Computed values

At the PET-OMAD-S (machine-learned potential) level, Ti3NbN4 (I4/mmm) shows a conventional cell volume (16 atoms) of 153.7 Å³.
At the DFT (r2SCAN) level, YMgAu4Ga2 (R-3m, No. 166) shows a volume of the unit cell (hexagonal axes, Z = 3) of 447.8 Å³ and a volume per atom of 18.66 Å³.
At the DFT (r2SCAN) level, La3Ni2Ga3 (P-62m, No. 189) shows a volume of the unit cell of 178.5 Å³ and a number of atoms in the cell of 8.
According to MACE-MPA-0+D3(BJ) (machine-learned potential), titanium orthosilicate (P2, No. 3) has a cell volume V (18 atoms) of 270.1 Å³.
At the DFT (r2SCAN) level, cubic perovskite AgMgF3 (Pm-3m) shows a cell volume of 59.80 Å³ and a number of atoms in the cell of 5.
At the DFT (r2SCAN) level, BaZnHgGa2 (Imm2) shows a cell volume V (Z = 2) of 235.9 Å³ and a volume per atom of 23.59 Å³.
At the DFT (r2SCAN) level, ZrNb2Mo3 (P4/mmm, No. 123) shows a cell volume of 103.7 Å³, a number of formula units Z of 1 and a volume per atom of 17.28 Å³.
At the r2SCAN+rVV10 level, Ti3Se5Te (P3m1) shows a cell volume (9 atoms) of 206.3 Å³.
At the PET-OMAD-S (machine-learned potential) level, ordered Ta0.5Nb0.5VO5 (P4, No. 75) shows a cell volume (14 atoms) of 185.5 Å³.
According to DFT-PBEsol, Ir3AgCu2 (P3m1, No. 156) has a cell volume V of 82.30 Å³ and a number of formula units Z of 1.
According to DFT (r2SCAN), Pd7Sb (Fm-3m) has a unit cell volume (Z = 4) of 496.6 Å³ and a volume per atom of 15.52 Å³.
According to DFT-PBE, Ti4GeSi7 (C2, No. 5) has a volume of the unit cell of 345.7 Å³ and a number of formula units Z of 2.